Simulation summary

We ran r2SCAN meta-GGA on Sr4LaPt2 (C2/c) and found that its unit cell volume (28 atoms) is 997.4 Å³.
We ran MS2 on In2GaP2As (Imm2) and found that its unit cell volume (12 atoms) is 296.1 Å³.
When GeSi7 (I-42m) is calculated with PET-MAD-S 1.6 (machine-learned potential), the unit cell volume is 327.4 Å³, the number of atoms in the cell is 16 and the volume per atom is 20.46 Å³.
We ran r2SCAN+rVV10 on NaHSO4·H2O (Cc) and found that its unit cell volume (40 atoms) is 413.6 Å³ and its volume per atom is 10.34 Å³.
When AcZr2N3 (P63mc) is calculated with r2SCAN meta-GGA, the unit cell volume (Z = 2) is 171.4 Å³.
When PtTe5 (P2/m) is calculated with DFT-LDA, the unit cell volume is 165.9 Å³ and the number of atoms in the cell is 6.
When Mg5Se4Te (I4/m) is calculated with DFT (PBEsol), the unit cell volume (20 atoms) is 426.8 Å³.
We ran DFT (PBEsol) on tetragonal tin monophosphide and found that its unit cell volume (4 atoms) is 86.61 Å³.
We ran r2SCAN meta-GGA on MgZnBr4 (I41cd) and found that its unit cell volume (96 atoms) is 3130 Å³.
When V3Nb7 (C2/m) is calculated with DFT (PBEsol), the unit cell volume (20 atoms) is 324.4 Å³.
When TiHfFe4 (F-43m) is calculated with PET-OMat-S (machine-learned potential), the unit cell volume is 322.9 Å³ and the number of formula units Z is 4.
We ran PET-OMAD-S (machine-learned potential) on VWTaC3 (P3m1) and found that its unit cell volume is 60.05 Å³ and its number of atoms in the cell is 6.